Simulation summary

Within HSE06, melt-quenched amorphous Ge21Si15Se64 (remark: a learned potential made the glass) is found to have a calculated bandgap without tail states of 2.405 eV.
melt-quenched amorphous Ga15Ge20As16Se28.4S20.6 was studied in r2SCAN+D3 (remark: a learned potential made the glass), where its calculated bandgap without tail states equals 1.689 eV.